First-principles data

r²SCAN predicts that Ba2SnOF6 [Cc] has a ratio of bulk to shear moduli (K/G) of 2.23, a vl of 4.23 km s⁻¹, a shear wave velocity of 2.24 km s⁻¹, a Debye velocity of 2.51 km s⁻¹, a ΘD of 296 K and a κ_min of 0.76 W/(m·K). HSE06 gives C18H14O2S2 [P-1] a computed band gap of 1.29 eV. SevenNet-0+D3(BJ) (machine-learned potential) gives LiScSn2O6 [R3] a volume of 11.6 Å^3/atom. r2SCAN+rVV10 with dielectric-dependent hybrid r2SCAN band edges gives I-42d ZnSnP2(100) on P-4m2 Si3Ge(110) [diamond structure (100)], fit 2 (remark: not checked against measurements) an Ev(film) - Ev(substrate) of -0.74 eV and an Ec(film) - Ec(substrate) of 0.24 eV. r2SCAN+rVV10 gives single-layer SnS/NbSe2 an unrelaxed separation energy per unit area of 0.418 J m-2, an interlayer distance of 3.02 Å, a work function Φ of the contact of 5.76 eV and a VL shift on addition of the two-dimensional layer of -0.815 eV. r2SCAN+rVV10 gives K3Nb2S11 [C2/c] an average K Bader charge of 0.85 e, an average Nb Bader charge of 1.93 e and an average S Bader charge of -0.58 e. LDA predicts that Ca2SeH2 [I4/mmm] has a volume of 15.7 Å^3/atom. vdW-DF-cx+U predicts that CdZnTe2 [R3m] has a computed lowest direct bandgap of 0.838 eV. r2SCAN+U gives BaMnF4 [I41/amd] an absolute value of the nuclear quadrupole coupling constant of manganese of 46.9 MHz, a position of the highest-frequency peak in the manganese NQR spectrum of 14.1 MHz, a F-site Vzz of 4.32 ×10²¹ V/m² and an EFG asymmetry parameter η at the F site of 0.15. r²SCAN predicts that BaCu9Si4 [I4/mcm] has an ω_max of 343 1/cm, a centroid of the phonon DOS of 190 1/cm, a Debye temperature from the mean lattice vibrational frequency of 364 K, a max. phononic bandgap width of 14 1/cm, a zero-point energy correction of 35.3 meV per atom and a specific isochoric heat capacity cv at T = 298 K of 0.393 J/(g K). HSE06 gives K2NiF4-type Ca2GeO4 (-0.75% biaxial strain in the (100) plane) a computed band gap of 5.22 eV. r²SCAN predicts that La2NiSn3 [Pmm2] has a colour parameter L* of 73, an a* of 3, a CIE b* of 0.00 and a C*ab of 3. r2SCAN with HSE06 band edges gives the NiGa/CdTe(110) contact (remark: this method failed a lab check: a barrier's change between two contacts on one III–V crystal; this method failed a lab check: a barrier's change between two nitrides or other such compounds on Si or Ge) an electron injection barrier of 0.22 eV and a hole injection barrier of 1.02 eV. r²SCAN gives Mo3GaB3 [Cmcm] a shear modulus G of 169 GPa and an elastic modulus (E) of 420 GPa. r2SCAN+rVV10 predicts that a film of MgGeAs2(100) on GaS(0001) has a work of separation of 0.20 J m-2, a shortest interatomic distance across the interface of 2.77 Å and an interface dipole barrier of 0.26 eV. r2SCAN+rVV10 with HSE06 band edges predicts that iron replacing tin (FeSn) in berndtite (SnS2) [P-3m1] (in the growth that favours it most) (remark: further charges may be stable) has a formation energy in the +4 charge state with the Fermi level at the valence band maximum of -0.20 eV, a formation energy in the +3 charge state with the Fermi level at the valence band maximum of 0.25 eV, a formation energy in the +2 charge state with the Fermi level at the valence band maximum of 0.46 eV, a formation energy in the +1 charge state with the Fermi level at the valence band maximum of 0.67 eV, a formation energy in the 0 charge state with the Fermi level at the valence band maximum of 1.22 eV and a formation energy in the -1 charge state with the Fermi level at the valence band maximum of 2.57 eV.